Simulation summary

At the DFT (r2SCAN) level, Hf2Zr2Co2In5 in P2/m shows an elastic modulus c44 of 75.8 GPa, an elastic modulus c55 of 54.8 GPa, an elastic modulus c66 of 74.8 GPa, an elastic modulus c15 of -12.1 GPa, an elastic modulus c25 of 5.4 GPa and an elastic modulus c35 of 4.5 GPa.
According to DFT (r2SCAN), BaCaBO₃F in Cm, #8 has an elastic modulus c11 of 124 GPa, an elastic modulus c12 of 55.0 GPa, an elastic modulus c13 of 49.3 GPa, an elastic modulus c22 of 154 GPa, an elastic modulus c23 of 45.6 GPa and an elastic modulus c33 of 128 GPa.